Simulation summary

With HSE06+D3, we obtain for ordered In₀.₅Ga₀.₅Se [#156] a calculated VBM–CBM gap of 1.35 eV.
Calculations on amorphous Fe76Co13Ta11 with r²SCAN (remark: a learned potential made the glass; some cells are partly ordered; this method failed its lab check) yield a phonon thermal conductivity at room temperature of 0.74 W/m·K.